* rhombohedral SrNiCuZn in R3m: PBEsol+DMFT electronic heat capacity coefficient 5.280 mJ/(mol K²)
* BaCaRh6Ge4 in P6/mmm: PBEsol+DMFT electronic heat capacity coefficient 13.64 mJ/(mol K²)
* monoclinic Ca$_2$CoNi$_3$ in C2/m: PBEsol+DMFT electronic heat capacity coefficient 22.122 mJ/(mol K²)
* orthorhombic VRuPtAu in Pmmm: PBEsol+DMFT electronic heat capacity coefficient 20.540 mJ/(mol K²)
* tetragonal Ir$_8$Cu in I4/mmm: PBEsol+DMFT electronic heat capacity coefficient 21.699 mJ/(mol K²)
* tetragonal Zr$_8$Rh in I4/mmm: PBEsol+DMFT electronic heat capacity coefficient 32.004 mJ/(mol K²)
* Pt$_5$Ni$_4$, (001)-oriented film, about 8 Å thick ({210} on the underlying cubic axes), with Au for the outermost Ni: PBEsol+DMFT electronic heat capacity coefficient 40.131 mJ/(mol K²)
* orthorhombic Zr$_3$Ni$_3$Al$_2$Ga in Amm2, on the lattice of Zr3Pt3Al2Ga: PBEsol+DMFT electronic heat capacity coefficient 11.385 mJ/(mol K²)